First-principles data

Crystal & Functional & Remark & High-frequency dielectric constant & ε$_s$ \\
\hline
melt-quenched amorphous (Al$_2$O$_3$)$_{0.481}$(HfO$_2$)$_{0.281}$(TiO$_2$)$_{0.237}$ & r²SCAN+rVV10 & a learned potential made the glass & 3.57 & 13.5 \\
melt-quenched amorphous Si$_{0.8}$B$_{0.2}$O$_{0.391}$N$_{1.006}$ & r²SCAN+rVV10 & a learned potential made the glass & 3.49 & 6.91 \\
melt-quenched amorphous (In$_2$O$_3$)$_{0.587}$(HfO$_2$)$_{0.413}$ & r²SCAN+rVV10 & a learned potential made the glass & 4.40 & 17.8 \\
melt-quenched amorphous Si$_{0.92}$B$_{0.08}$O$_{0.107}$N$_{1.235}$ & r²SCAN+rVV10 & a learned potential made the glass & 3.99 & 7.93 \\
melt-quenched amorphous Hf$_{0.9}$Al$_{0.1}$O$_{0.876}$N$_{0.716}$ & r²SCAN+rVV10 & a learned potential made the glass & 5.66 & 23.8 \\
melt-quenched amorphous (Al$_2$O$_3$)$_{0.55}$(TiO$_2$)$_{0.45}$ & r²SCAN+rVV10 & a learned potential made the glass & 3.62 & 13.8 \\
melt-quenched amorphous 12.1Na$_2$O-13.5K$_2$O-15.9BaO-4.3Al$_2$O$_3$-54.2P$_2$O$_5$ (mol%) & r²SCAN+rVV10 & a learned potential made the glass & 2.34 & 6.57 \\
melt-quenched amorphous (Al$_2$O$_3$)$_{0.353}$(SiO$_2$)$_{0.529}$(P$_2$O$_5$)$_{0.118}$ & r²SCAN+rVV10 & a learned potential made the glass & 2.35 & 5.15 \\